Q: What does DFT-r2SCAN give for tetragonal Fe2MgNiTe4 (I-42m)?
A: The unit cell volume is 442.4 Å³ and the number of atoms in the cell is 16.

Task: estimate the DFT-r2SCAN result for trigonal AlO4Sb (P3_121).
Answer: unit cell volume 276.8 Å³, number of formula units Z 3 and volume per atom 15.38 Å³

Q: What does DFT-HSE06 give for orthorhombic Co4Ge2Si2Zr3 (Immm)?
A: The volume of the conventional unit cell (22 atoms) is 311.4 Å³.

Q: What does DFT-HSE06 give for trigonal CaGa2Pt2Sr (P-3m1)?
A: The volume of the unit cell is 135.0 Å³, the number of formula units Z is 1 and the volume per atom is 22.49 Å³.

Q: What does MACE-MPA-0 (machine-learned potential) give for trigonal HfN3Ta2 (P-3m1)?
A: The volume of the conventional unit cell (Z = 1) is 66.95 Å³.

Task: estimate the rev-vdW-DF2 result for monoclinic HgN3 (P2_1/c).
Answer: volume of the unit cell (Z = 4) 264.4 Å³

Q: What does SevenNet-l3i5 (machine-learned potential) give for ReO3-type AlF3?
A: The conventional cell volume (Z = 1) is 47.98 Å³ and the volume per atom is 11.99 Å³.

Q: What does DFT-HSE06 give for A15 SnZr3?
A: The cell volume V (8 atoms) is 178.0 Å³.

Q: What does DFT-HSE06 give for Ba3La (Cmmm)?
A: The unit cell volume (Z = 2) is 454.7 Å³.

Task: estimate the MACE-MPA-0 (machine-learned potential) result for monoclinic CdS4Sc2 (C2).
Answer: unit cell volume 383.4 Å³ and number of formula units Z 2

Q: What does optB86b-vdW give for orthorhombic As2CaP2Pd2 (Immm)?
A: The volume of the unit cell (Z = 2) is 293.6 Å³.

Q: What does HSEsol give for trigonal Ag3NaTe2 (P-3m1)?
A: The volume of the conventional unit cell is 186.8 Å³ and the number of formula units Z is 1.

Task: estimate the DFT-PBE result for tetragonal AgAu2Sb2 (I4/mmm).
Answer: unit cell volume 234.4 Å³, number of formula units Z 2 and volume per atom 23.44 Å³

Q: What does DFT-r2SCAN give for stannite BeCu2S4Sn?
A: The cell volume V is 293.1 Å³, the number of atoms in the cell is 16 and the volume per atom is 18.32 Å³.

Q: What does EAM (force field) give for tetragonal AlTaTi2 (P4/mmm) (remark: doubtful: it relaxed to a cell whose proportions differ from the given one's by over 8%)?
A: The cell volume V (4 atoms) is 72.03 Å³.

Q: What does SevenNet-0 (machine-learned potential) give for tetragonal SScTi (P4/nmm)?
A: The unit-cell volume (Z = 2) is 107.2 Å³ and the volume per atom is 17.87 Å³.